Compound & Symmetry & System & Functional & Result \\
\hline
N & C2/c, no. 15 & P = 4 GPa & PBEsol+D3(BJ) & lowest ω$_{opt}$(Γ) (< 0 if imaginary) 100.9 cm⁻¹ \\
orthorhombic BeSiN$_2$ & - & - & r2SCAN & d$_{NN}$(Si–N) 1.73 Å; d$_{NN}$(Be–N) 1.76 Å \\